LuSeO3F (P-1, no. 2) | SevenNet-l3i5+D3(BJ) (machine-learned potential) (remark: doubtful) | cell volume V: 188.8 Å³ | number of atoms in the cell: 12
Ti2W5 (Fmmm, no. 69) | PBEsol | cell volume V: 439.0 Å³ | number of atoms in the cell: 28
LiGaC (F-43m, no. 216) | LDA | unit cell volume (Z = 4): 115.7 Å³ | volume per atom: 9.640 Å³
YScTa2O8 (P2, no. 3) | PBEsol | unit cell volume: 144.9 Å³ | number of atoms in the cell: 12
molybdenum dioxide (MoO2) (Fm-3m, no. 225) | r²SCAN+U | volume of the unit cell: 120.4 Å³ | number of formula units Z: 4 | volume per atom: 10.03 Å³
Hf2Re3Ir (P6_3/mmc, no. 194) | r2SCAN | cell volume V (Z = 2): 202.9 Å³
Hf4AlP (I422) | SevenNet-0 (machine-learned potential) | unit cell volume (Z = 2): 225.9 Å³
MgSnSb2 (Pna2_1, no. 33) | r²SCAN+rVV10 | unit cell volume: 549.9 Å³ | number of formula units Z: 4
vanadyl molybdate (VMoO5) (I4mm, no. 107) | r2SCAN | volume of the unit cell: 229.0 Å³ | number of formula units Z: 2
Ni3Al4 (C2/m, no. 12) | PBEsol | unit cell volume (Z = 2): 196.9 Å³
Zr3Sb (I-4) | r2SCAN | cell volume (Z = 8): 742.7 Å³
Ga2BiSb (P-4m2) | LDA | cell volume (4 atoms): 116.2 Å³
Sc8Ru2ZnCu (I4/mmm) | PET-OMat-S (machine-learned potential) | conventional cell volume (Z = 2): 483.7 Å³
modified-fluorite ruthenium dioxide | PBEsol | conventional cell volume: 111.4 Å³ | number of atoms in the cell: 12
CaZn2N2 (P-3m1, no. 164) | PBEsol | unit cell volume (Z = 1): 60.35 Å³
Hf2MoO7 (P2_1/c, no. 14) | r²SCAN+rVV10 | cell volume (40 atoms): 468.4 Å³